Calculated properties

compound	space group	case	functional	remark	result
Pt4 Sb4 Zr3	I-42m, tetragonal	-	r2SCAN meta-GGA	-	average on-site IFC (Zr) 207 N/m; average on-site IFC (Pt) 169 N/m; average on-site IFC (Sb) 157 N/m
Co1 F9 Pd2	C2, monoclinic	-	r²SCAN+U	-	density 4.90 g/cm3
LaP2	Cc	-	r2SCAN meta-GGA	signs depend on the cell's orientation	linear electrooptic coefficient r11 (electronic only) 2.77 pm/V; linear electrooptic coefficient r33 (electronic only) -0.87 pm/V; linear electrooptic coefficient r42 (electronic only) 1.34 pm/V; linear electrooptic coefficient r62 (electronic only) 0.64 pm/V; linear electrooptic coefficient r23 (electronic only) 1.30 pm/V; linear electrooptic coefficient r21 (electronic only) 0.60 pm/V
C1 N1 S1 Tl1	Pbcm, orthorhombic	(010)-oriented surface, d_slab = 6.7 Å	DFT (PBEsol)	-	surface energy 0.1 J/m^2
orthorhombic SrZnO2(001)/orthorhombic SrGa2Te4(010)	-	-	r²SCAN+rVV10	-	work of separation 0.75 J/m^2; shortest interatomic distance across the interface 2.35 Å; interface dipole potential 0.43 eV
Ag2 S2 Se1 Te1	Cc, monoclinic	-	r²SCAN+rVV10	-	shear modulus μ 11.2 GPa; Young's modulus E 29.4 GPa; negative ratio of transverse to axial strain 0.31; density 5.73 g/cm3; bulk modulus B 20.1 GPa; elastic anisotropy (universal index) 2.3
Al1 Lu2 O6 Sc1	C2/m, monoclinic	-1.5% axial strain in the [010] direction	r2SCAN meta-GGA	-	distance from lutetium to the furthest atom in its first coordination sphere 2.263 Å; average transverse strain 0.353 %
wolframite-type ScNbO4	-	substitutional Cr on the Sc site	r²SCAN with HSE06 band edges	-	number of unpaired electrons per defect of charge +3 0.00; number of unpaired electrons per defect of charge +2 1; number of unpaired electrons per defect of charge +1 2; number of unpaired electrons per defect of charge 0 3; number of unpaired electrons per defect of charge -1 4; number of unpaired electrons per defect of charge -2 5
O6 Ti1 W1 Zn1	P1, triclinic	-	HSE06 hybrid DFT	-	theoretical minimum direct band gap 4.97 eV; density 5.87 g/cm3
O3 Te1	R-3c, rhombohedral	(0001)-plane biaxial strain: +2.4%, cell clamped out of plane	LAK	-	energy relative to the unstrained structure 7.074 meV atom⁻¹; mean in-plane stress σ∥ (positive = tensile) 4.704 GPa
Pd2 S3	Pmmn, orthorhombic	-	vdW-DF3-opt2	-	energy barrier for interlayer sliding 4.16 meV/Å^2; interlayer slip barrier (harder-to-shear interface if there are two) 4.16 meV/Å^2
Mg8Pd	I4/mmm	-	r2SCAN meta-GGA	-	unscreened Drude ħω_p 5.95 eV; lowest bare plasma energy over all polarisations 5.78 eV; lowest bulk plasmon energy 10.91 eV; −Re(ε)/Im(ε) at a wavelength of 633 nm 1.6; absorptance averaged over the solar spectrum in the opaque limit 19 %; fraction of daylight transmitted by a 10-nm-thick film 20 %